Computed values

crystal & symmetry & functional & unit cell volume (Z = 1) [Å³] & volume per atom [Å³] \\
\hline
LaTi3 & P-6m2 & DFT (r2SCAN) & 83.01 & 20.75 \\